Calculated properties

Crystal	Space group	System	Method	Remark	Result
rhombohedral NaCeSe2	R-3m	-	r2SCAN+rVV10	-	magnetisation 0.11 T
Ba2BiIrO6	P-1	-	r2SCAN meta-GGA	-	highest mode slope 5.4 cm-1/GPa; highest mode Gruneisen parameter 1.06; least Gruneisen parameter of modes from 50 cm-1 0.13; bulk modulus 137 GPa
tetragonal WMnRh6	P4/mmm	-	r2SCAN with spin–orbit coupling	-	magnetic anisotropy constant 1.36 MJ/m³; magnetic anisotropy energy 0.94 meV per magnetic atom; magnetic anisotropy field 8.7 T; magnetic hardness parameter 3.31; bound on the energy product 31 kJ/m³; spin magnetisation 0.39 T
triclinic Rh2Ir7Pt	P-1	-	r2SCAN meta-GGA	-	absorption of a small sphere in water (400 to 700 nm) 6.9 μm²/μm³; absorption of a small sphere in water (700 to 1350 nm) 1.7 μm²/μm³
hexagonal Sr2(NO3)(OH)3	P-62m	-	r2SCAN shifted to the HSE06 gap	-	onset of direct absorption at 1 per μm 5.28 eV; calculated onset above band gap 0.54 eV; onset of direct absorption at 10 per μm 5.33 eV; direct absorption at 589 nm 0.00 per μm; efficiency of an ideal solar cell 0.5 μm thick by direct absorption 0.0 %
SrZnGa	P63/mmc	Cd substituting for Zn, 1 in 8	r2SCAN meta-GGA	-	substitution energy 0.0 eV
orthorhombic Fe3Ni3Pd2	Pmmm	-	r2SCAN meta-GGA	-	plasma frequency 6.04 eV; rms Fermi velocity 5.61 ×10⁵ m/s; resistivity times mean free path 10.3 ×10⁻¹⁶ Ω m²; lowest plasma frequency 5.93 eV; highest plasma frequency 6.20 eV; resistivity times mean free path along best axis 8.83 ×10⁻¹⁶ Ω m²
tetragonal SrYSe2F	P4/nmm	-	HSE06 hybrid DFT	-	calculated least direct gap 0.79 eV; calculated band gap with spin-orbit coupling 0.68 eV
cubic YRh3C	Pm-3m	-	r2SCAN meta-GGA	-	states at the Fermi level per eV per atom of its element (Y 4d) 0.014; states at the Fermi level per eV per atom of its element (Rh 4d) 0.11; states at the Fermi level per eV per atom of its element (C 2p) 0.048
tetragonal Mn2Al3	I4/mmm	no spin	r2SCAN+rVV10	-	density 4.89 g/cm³; cohesive energy 3.44 eV/atom; states at Fermi level 1.649 per eV per atom
hexagonal La2PtP2	P63/mmc	-	r2SCAN meta-GGA	-	shear modulus 44.8 GPa; Young's modulus 117 GPa; Poisson ratio 0.31; density 7.45 g/cm³; hydrostatic bulk modulus 101 GPa; universal anisotropy index 0.10
orthorhombic Mn3Rh	Immm	-	r2SCAN meta-GGA	-	formation energy -0.3 eV/atom
tetragonal Fe2B(101)/tetragonal Pt2Si(112)	-	-	r2SCAN+rVV10	-	work of separation 3.44 J/m²; shortest distance across 2.19 Å; contact potential -1.14 eV
Ca11Pb(O2)6F12	P1	-	HSE06 hybrid DFT	-	calculated band gap with spin-orbit coupling 4.87 eV
monoclinic LiVMoO6	Cm	-	HSE06 hybrid DFT	-	calculated band gap 4.2 eV
cubic Pt(110)/cubic Cu3TaTe4(110)	-	-	r2SCAN+rVV10	-	shortest distance across 2.48 Å; interface dipole 0.31 eV
Hf3Ti2Zn	Cmmm	-	r2SCAN meta-GGA	-	states at the Fermi level per eV per atom of its element (Hf 5d) 0.94; states at the Fermi level per eV per atom of its element (Ti 3d) 0.99; states at the Fermi level per eV per atom of its element (Zn 3d) 0.017
InGa2AlS6	C2/c	-	r2SCAN meta-GGA	-	energy above hull 43 meV/atom; cohesive energy 3.81 eV/atom; density 3.86 g/cm³
Ba2Ca(PO4)2	C2/m	electrons	r2SCAN with spin–orbit coupling	-	Seebeck coefficient at 600 K (doping 1e+18 per cm³) -538 μV/K; Seebeck coefficient at 600 K (doping 1e+19 per cm³) -342 μV/K; Seebeck coefficient at 600 K (doping 1e+20 per cm³) -159 μV/K; Seebeck coefficient at 600 K (doping 1e+21 per cm³) -47 μV/K
Mg3Si9B36C	R3m	-	HSE06 hybrid DFT	-	calculated least direct gap 1.64 eV
KLi2SbCl6	R-3	-	r2SCAN+rVV10 shifted to the HSE06 gap	-	onset of direct absorption at 1 per μm 4.20 eV; calculated onset above band gap 0.02 eV; onset of direct absorption at 10 per μm 4.34 eV; direct absorption at 589 nm 0.00 per μm; efficiency of an ideal solar cell 0.5 μm thick by direct absorption 0.0 %
orthorhombic CaIn2S4 (calcium indium sulfide)	Imma	-	r2SCAN meta-GGA	-	field gradient Vzz (Ca) -0.99 ×10²¹ V/m²; field gradient's asymmetry (Ca) 0.37; quadrupole coupling size (Ca) 0.975 MHz; highest NQR line (Ca) 0.206 MHz
rhombohedral Co5Pt2Pd	R3m	-	PET-OMat-S (machine-learned potential)	-	bulk modulus 191 GPa
Ga2Te2Se	Imm2	-	r2SCAN+rVV10	-	energy above hull 17 meV/atom; cohesive energy 3.23 eV/atom; density 5.36 g/cm³; formation energy with spin-orbit coupling -0.468 eV/atom
C10H13AgO2S2	P-1	-	r2SCAN meta-GGA	-	r2SCAN gap without the coupling 2.80 eV
LaScAl2O6	Imm2	+0.8% biaxial strain in the (001) plane	r2SCAN meta-GGA	-	volume 10 Å³/atom
FeS	Cmme	at 300 K	r2SCAN+rVV10	-	frequency below which heat is carried (50%) 61 cm-1; frequency below which heat is carried (90%) 132 cm-1
rhombohedral Ba2In15Sn2	R-3m	-	r2SCAN meta-GGA	-	colour CIELAB (L*) 91; colour CIELAB (a*) 1; colour CIELAB (b*) -2; colour CIELAB (C*) 2
HfZr2N4	Cmcm	-	r2SCAN shifted to the HSE06 gap	-	refractive index at long wavelengths 3.16; electronic permittivity 9.96; refractive index at 589 nm 3.33; birefringence at long wavelengths 0.398; birefringence at 589 nm 0.523; onset of direct absorption at 1 per μm 1.52 eV
tetragonal Ta3Te	P4/nmm	-	r2SCAN meta-GGA	-	magnetic moment 0.0 μB/atom
orthorhombic ordered InAs0.75P0.25	Pmm2	P on the In site, site 1a at 0 0 0	r2SCAN+rVV10 with HSE06 band edges	further charges may be stable	transition level above valence band (+2/+1) 0.60 eV; transition level below conduction band (+2/+1) 0.03 eV
trigonal ordered Sr0.5Ca0.5O	P-3m1	-	rigid-ion Morse (force field)	-	lowest optical phonon at the zone centre (negative if imaginary) 83.56 cm⁻¹